DFT results

According to r2SCAN+rVV10, chalcopyrite silver gallium telluride (101) with a tetragonal Zr3GeO8(101) overlayer has a work of separation of 0.77 J m⁻² and a minimum atom–atom distance between film and substrate of 1.83 Å.
According to r2SCAN+rVV10, cubic hafnium oxide (111) with a hexagonal AuSn(10-11) overlayer (remark: this method failed a lab check: work of separation) has a work of separation of 0.58 J m⁻².
According to r2SCAN+rVV10, trigonal lanthanum oxide (0001) with a hexagonal neodymium oxide (0001) overlayer, coincidence cell 2 has a work of separation of 2.22 J m⁻², a minimum atom–atom distance between film and substrate of 2.38 Å and an interfacial dipole of 0.124 eV.
According to r2SCAN+rVV10, I4/mcm KN3(100) on P-3m1 PtS2(0001) has a work of separation of 0.28 J m⁻², a minimum atom–atom distance between film and substrate of 3.13 Å and an interfacial dipole of -0.30 eV.
According to r2SCAN+rVV10, cubic aluminum phosphide (100) with a trigonal Li2CeP2(10-11) overlayer has a work of separation of 1.19 J m⁻², a minimum atom–atom distance between film and substrate of 2.31 Å and an interfacial dipole of -1.52 eV.
At the r2SCAN+rVV10 level, palmierite-type Ba3P2O8(0001) with a cubic cesium hexafluorogermanate (111) overlayer shows a work of separation of 0.310 J m⁻², a minimum atom–atom distance between film and substrate of 3.00 Å and an interfacial dipole of -0.00127 eV.
At the r2SCAN+rVV10 level, monoclinic HgCdO2(11-1) with a trigonal lithium hexafluorozirconate (10-10) overlayer shows a work of separation of 0.57 J m⁻², a minimum atom–atom distance between film and substrate of 2.01 Å and an interfacial dipole of -0.24 eV.
According to r2SCAN+rVV10, cubic gallium arsenide (100) with an orthorhombic silicon diselenide (110) overlayer, coincidence cell 2 has a work of separation of 0.266 J m⁻², a minimum atom–atom distance between film and substrate of 2.90 Å and an interfacial dipole of -1.10 eV.